ThAl₂ [Fd-3m, #227]; r²SCAN; TD-DFT optical penetration depth δp at λ = 30.4 nm 48.3 nm; TD-DFT optical penetration depth δp at λ = 58.4 nm 30.3 nm; reflectance at a wavelength of 30.4 nm from time-dependent density functional theory 0.72 %; reflectance at a wavelength of 58.4 nm from time-dependent density functional theory 2.64 %
Be₂Si₈C₉ [P-4m2, #115]; r²SCAN; TD-DFT optical penetration depth δp at λ = 30.4 nm 50.8 nm; TD-DFT optical penetration depth δp at λ = 58.4 nm 9.8 nm; reflectance at a wavelength of 30.4 nm from time-dependent density functional theory 0.85 %; reflectance at a wavelength of 58.4 nm from time-dependent density functional theory 44.2 %